| crystal | functional | remark | electron injection barrier [eV] | hole injection barrier [eV] |
|---|---|---|---|---|
| ErSb(100)/RbH(100) Schottky contact, lattice match 2 | r2SCAN+rVV10 with HSE06 band edges | this method failed a lab check: a barrier's change between two metals on one substrate; 4f levels left out | 0.682 | 3.22 |